Calculated properties

K2CuF5 [P4/mmm] was studied in r2SCAN, where its unit cell volume equals 130.6 Å³ and its number of formula units Z equals 1.
Hg3ZnTe4 [#115] was studied in LDA, where its unit-cell volume equals 255.2 Å³ and its number of formula units Z equals 1.
Ru2Co2Ni [P2/m] was studied in r2SCAN (remark: doubtful), where its unit cell volume equals 121.3 Å³, its number of atoms in the cell equals 10 and its volume per atom equals 12.13 Å³.
RuCoNiSi6 [#44] was studied in LDA, where its conventional cell volume (18 atoms) equals 237.3 Å³.
Within LDA, MgRuAs [#129] is found to have a volume of the conventional unit cell (6 atoms) of 99.22 Å³ and a volume per atom of 16.54 Å³.
Within PET-OMat-S (machine-learned potential), GaAlNP [#156] is found to have a cell volume of 63.70 Å³ and a number of formula units Z of 1.
Ba4MgAg [#123] was studied in r2SCAN, where its conventional cell volume (Z = 1) equals 284.6 Å³.
Within MACE-MPA-0 (machine-learned potential), Fe2CoNi [#123] is found to have a volume of the unit cell of 46.88 Å³ and a number of formula units Z of 1.
Within PBE, tetragonal tantalum [#136] is found to have a unit cell volume (30 atoms) of 560.2 Å³.
Within HSE06+D3, Zn3Se2S [#36] is found to have a unit cell volume (Z = 4) of 507.8 Å³.
copper selenate (CuSeO4) [#63] was studied in SevenNet-0 (machine-learned potential), where its unit-cell volume (Z = 4) equals 303.7 Å³ and its volume per atom equals 12.65 Å³.
Within r2SCAN, CaRuSiO5 [C2/c] is found to have a volume of the conventional unit cell (32 atoms) of 370.6 Å³.